{"formula": "monoclinic NaTlFe₂Br₈", "sg": "C2/m, monoclinic", "xc": "r2SCAN+U+rVV10", "volume [Å3/atom]": 33.3}
{"formula": "hexagonal Sc₆RhSn₂", "sg": "P-62m, hexagonal", "xc": "DFT-r2SCAN", "average Bader volume per Sc atom [Å3]": 13.9, "average Bader volume per Rh atom [Å3]": 38.2, "average Bader volume per Sn atom [Å3]": 40.1}
{"formula": "tetragonal Cu₄HfSe₄", "sg": "I-42m, tetragonal", "xc": "DFT-r2SCAN", "average partial charge on copper by Bader partitioning [e]": 0.35, "average partial charge on hafnium by Bader partitioning [e]": 1.81, "average partial charge on selenium by Bader partitioning [e]": -0.80}
{"formula": "orthorhombic YSn", "sg": "Cmcm, orthorhombic", "xc": "DFT-r2SCAN", "rigidity modulus [GPa]": 40.0, "Young's modulus E [GPa]": 100, "Poisson's ratio": 0.25, "D_calc [g cm⁻³]": 6.23, "B [GPa]": 68.2, "universal anisotropy index A^U": 0.42}